crystal	space group	theory	colour CIELAB (L*)	colour CIELAB (a*)	colour CIELAB (b*)	colour CIELAB (C*)
Ti2NH	P3m1	DFT-r2SCAN	79	1	3	3
P2 Ta2 V3	C2/m, No. 12	DFT-r2SCAN	78	3	3	4